Formula & Symmetry & Functional & Result \\
\hline
La$_{4}$GePSe$_{2}$ & P2/m, #10 & r2SCAN+rVV10 & nearest neighbours (La–P) 3.00 Å; nearest neighbours (La–Ge) 3.02 Å; nearest neighbours (La–Se) 3.11 Å \\
La$_{2}$MnPt$_{9}$ & P4/mmm, #123 & r2SCAN & largest spin moment within a sphere 4.21 μB \\